Simulation summary

## germanium(110) contacted by PdSn4
r2SCAN results
interface energy: 0.77 J/m²

## AlGaAs2(001) contacted by rhenium
r2SCAN results
interface energy: 1.60 J/m²

## boron arsenide (110) contacted by tungsten
r2SCAN results
interface energy: 2.10 J/m²

## Y5Sn3 on Si(111)
r2SCAN results
interface energy: 0.23 J/m²

## Li on AlN(10-10)
r2SCAN results
interface energy: 1.44 J/m²

## silicon(111) contacted by gold
r2SCAN results
interface energy: 0.468 J/m²

## Ga2AsSb(001) contacted by palladium silicide
r2SCAN results
interface energy: 0.726 J/m²

## indium phosphide (001) contacted by YPt3
r2SCAN results
interface energy: -0.11 J/m²

## InGaP2(001) contacted by La4Rh3
r2SCAN results
interface energy: -1.38 J/m²

## Y5Si3 on N-terminated diamond(110)
r2SCAN results
interface energy: 4.23 J/m²

## aluminum nitride (0001) contacted by BeCu
r2SCAN results
interface energy: 1.77 J/m²

## silicon(111) contacted by tantalum disilicide, with segregated Sb
r2SCAN results
interface energy: 1.85 J/m²